Computed values

Within r²SCAN, Sr10TiRu4O20 (I4/mmm) is found to have a calculated band gap of 0.00 eV.
Within r²SCAN, Hf2CoZn (P4/mmm) is found to have a states at the Fermi level per eV per atom of its element (Hf 5d) of 1.12, a states at the Fermi level per eV per atom of its element (Co 3d) of 0.38 and a states at the Fermi level per eV per atom of its element (Zn 3d) of 0.020.
Within vdW-DF2, intermetallic HfTiCu(110) (I4mm, No. 107) (10.7 Å slab) is found to have a density of states within about 0.2 eV of the Fermi level of 1.148 states/eV per atom.
Within r²SCAN, intermetallic Ba2Pt4ZnSn3 (P-4m2, No. 115) is found to have a colour CIELAB (L*) of 80, a colour CIELAB (a*) of -2, a colour CIELAB (b*) of 13 and a colour CIELAB (C*) of 13.
Within r²SCAN, SrAlSiN3 (P2_1, No. 4) is found to have a highest phonon frequency of 1047 cm-1, a highest longitudinal phonon frequency at gamma of 1047 cm-1, a mean phonon frequency of 474 cm-1, a Debye temperature of the mean phonon frequency of 909 K, a widest phonon gap of 30 cm-1 and a zero point energy of 88.1 meV/atom.
Diffusion of interstitial Hf in WS2 (tungsten sulfide) (P6_3/mmc, No. 194) (bulk 2H, neutral) was studied in HSE (remark: In r2SCAN a form with the displaced host atom further from the guest, or the host further rearranged, lies up to 0.2 eV below the lowest compact form; If the spin changes on the way, to 2 unpaired electrons, the barrier in r2SCAN could be as low as 0.64 eV; If the spin changes on the way, to 2 unpaired electrons, the barrier in HSE06 could be as low as 0.69 eV), where its migration barrier (within the (0 0 1) plane) equals 0.83 eV.
Within r2SCAN+rVV10, LaAlTe3 (lanthanum aluminum telluride) (C2/m, No. 12) is found to have a vibrational free energy (50 K) of 23 meV/atom, a vibrational free energy (100 K) of 16 meV/atom, a vibrational free energy (200 K) of -11 meV/atom, a vibrational free energy (298 K) of -49 meV/atom, a vibrational free energy (600 K) of -210 meV/atom and a vibrational free energy (1000 K) of -484 meV/atom.
Within HSE, Ba2LuCrO6 (barium lutetium chromium oxide) (Fm-3m, No. 225) is found to have a sizes of the largest moments within atomic spheres (Cr) of 0.95 μB.
Within GGA-PBEsol, Zn5S2Se3 (I-4m2, No. 119) is found to have a lowest optical phonon at the zone centre (negative if imaginary) of 54.70 cm⁻¹, a mean lattice thermal conductivity at 300 K of 15.16 W/(m K), a lattice thermal conductivity across the c axis at 300 K of 16.96 W/(m K) and a mean lattice thermal conductivity at 300 K with a single isotope of each element of 15.80 W/(m K).
SrIrNiBiSb (P4/nmm, No. 129) was studied in GGA-PBEsol, where its density of states within about 0.2 eV of the Fermi level equals 0.696 states/eV per atom.
TiGeTe6 (C2/m, No. 12) (for T = 600 K) was studied in r2SCAN+rVV10, where its cubic forces at classical thermal displacements percent of harmonic equals 27, its four phonon percent of heat carrying phonons scattering equals 21 and its tunnelling percent of conductivity equals 13.
Y3NTe3 (P21/c) was studied in r2SCAN+rVV10, where its distance to the next valence band equals 0.19 eV.
intermetallic Mn2Fe3Pt5 (P4/mmm, No. 123) (using the Mn2Fe3Ni5 cell parameters) was studied in AM05 (remark: doubtful), where its net moment equals 0.43 μB/atom.
intermetallic CoNi5 (P4/mmm, No. 123) was studied in GGA-PBEsol (remark: without LO-TO splitting), where its top optical phonon equals 299 cm-1.
Bi3InTe4 (bismuth indium telluride) (I4/mmm, No. 139) was studied in r2SCAN+rVV10, where its reflectance (450 nm) equals 74 %, its reflectance (550 nm) equals 71 %, its reflectance (633 nm) equals 68 % and its reflectance (650 nm) equals 69 %.
Within HSE06 + spin-orbit coupling, holes in AgCd2AlS4 (I-42m) is found to have a Seebeck coefficient at 600 K (doping 1e+18 per cm³) of 796 μV/K, a Seebeck coefficient at 600 K (doping 1e+19 per cm³) of 598 μV/K, a Seebeck coefficient at 600 K (doping 1e+20 per cm³) of 399 μV/K and a Seebeck coefficient at 600 K (doping 1e+21 per cm³) of 201 μV/K.